When ReSc2 in #140 is calculated with r²SCAN, the cell volume V (12 atoms) is 247.1 Å³.
When MoV2O8 in #35 is calculated with GGA-PBEsol, the volume of the conventional unit cell (Z = 2) is 284.8 Å³.
We ran r²SCAN on Al3Ga2Pd3Si in #44 and found that its volume of the unit cell is 302.0 Å³ and its number of formula units Z is 2.
We ran r2SCAN+rVV10 on Cd2PbSnBr4I4 in #2 and found that its cell volume V (Z = 1) is 425.0 Å³.
We ran r2SCAN+rVV10 on LaAuS in R-3m and found that its unit cell volume (hexagonal axes) is 459.9 Å³ and its number of atoms in the cell is 18.
We ran WC on AlRbSi in #187 and found that its cell volume V is 89.22 Å³, its number of formula units Z is 1 and its volume per atom is 29.74 Å³.
When In4MgN5 in #82 is calculated with r2SCAN+rVV10, the unit cell volume is 299.8 Å³, the number of formula units Z is 2 and the volume per atom is 14.99 Å³.
When Co2Sc2Mg3 in #12 is calculated with GGA-PBEsol, the unit cell volume is 253.0 Å³ and the number of formula units Z is 2.
When AlGa4P3NSb in #8 is calculated with r²SCAN, the volume of the unit cell is 391.0 Å³ and the number of formula units Z is 2.
We ran SOGGA on NiPt2Pd3Fe2 in #38 and found that its unit cell volume is 213.8 Å³ and its number of atoms in the cell is 16.
We ran r²SCAN on CoMnGe in #216 and found that its conventional cell volume is 170.3 Å³ and its number of atoms in the cell is 12.
We ran GGA-PBEsol on WHfO5 in #107 and found that its conventional cell volume is 269.3 Å³ and its number of atoms in the cell is 14.
We ran PET-OMAD-S+D3(BJ) (machine-learned potential) on ordered Hg0.5Mg0.5Se in #26 and found that its unit cell volume is 211.9 Å³ and its number of atoms in the cell is 8.
When GdNi2Ge2 in I4/mmm is calculated with r²SCAN, the volume of the conventional unit cell is 161.2 Å³ and the number of atoms in the cell is 10.
When caesium hexafluorobromate in #166 is calculated with GGA-PBEsol, the conventional cell volume (hexagonal axes, 24 atoms) is 462.5 Å³ and the volume per atom is 19.27 Å³.
We ran r²SCAN on Al3Ta5C in #193 and found that its cell volume is 277.4 Å³ and its number of atoms in the cell is 18.